{"formula": "AuCu3-type YPt3", "xc": "r2SCAN", "highest phonon energy [meV]": 25}
{"formula": "SrNi2Al9", "sg": "P6/mmm", "xc": "r2SCAN", "highest phonon energy [meV]": 58}
{"formula": "Sc3TlB", "sg": "#221", "xc": "r2SCAN", "highest phonon energy [meV]": 65}
{"formula": "Mo6AlGe", "sg": "#200", "xc": "r2SCAN", "highest phonon energy [meV]": 44}